Computed values

largely disordered zinc gate electrode on a-ZrO2, with 4.5 O/nm² at the interface
functional: r2SCAN
remark: a learned potential made the glass
electrode work function (WF) after interface cleavage: 5.235 eV

crystalline Hf3ZrN4 gate electrode on a-HfSiO4, with 2 O/nm² at the interface
functional: r2SCAN
remark: a learned potential made the glass
electrode work function (WF) after interface cleavage: 4.376 eV
work per unit area to separate the interface without relaxation: 2.727 J/m2

crystalline NbZrC2 on amorphous HfSiO4 with 4.5 O/nm² between them
functional: r2SCAN
remark: a learned potential made the glass
electrode work function (WF) after interface cleavage: 4.558 eV

Fe3Ir on amorphous ZrO2
functional: r2SCAN
remark: a learned potential made the glass
electrode work function (WF) after interface cleavage: 4.257 eV
work per unit area to separate the interface without relaxation: 2.367 J/m2